| Crystal | Symmetry | Method | Electrons outside the atoms per formula unit |
|---|---|---|---|
| Cu2Sc2Y | Cmcm, orthorhombic | r²SCAN | 0.24 |
| Ba7Sr2Ag2 | Cm | r²SCAN | 0.06 |